crystal; symmetry; functional; result
LuCr2Si2; I4/mmm; r2SCAN; "energy above hull 0.0 meV/atom; cohesive energy 4.65 eV/atom; states at Fermi level 0.43 per eV per atom; unenhanced Sommerfeld coefficient 5.00 mJ/(mol K²); density 6.85 g/cm³"
monoclinic Sc6NS2; #14; r2SCAN; "energy above hull 81 meV/atom; cohesive energy 5.23 eV/atom; states at Fermi level 0.75 per eV per atom; unenhanced Sommerfeld coefficient 15.84 mJ/(mol K²); density 3.56 g/cm³"
orthorhombic TaNbFe; #46; r2SCAN; "energy above hull 88 meV/atom; cohesive energy 6.32 eV/atom; states at Fermi level 0.81 per eV per atom; unenhanced Sommerfeld coefficient 5.73 mJ/(mol K²); density 11.54 g/cm³; formation energy with spin-orbit coupling 0.019 eV/atom"
Co4Ir3; I4/mmm; r2SCAN; "energy above hull 57 meV/atom; cohesive energy 5.70 eV/atom; states at Fermi level 0.97 per eV per atom; unenhanced Sommerfeld coefficient 15.96 mJ/(mol K²); density 15.38 g/cm³; formation energy with spin-orbit coupling 0.051 eV/atom"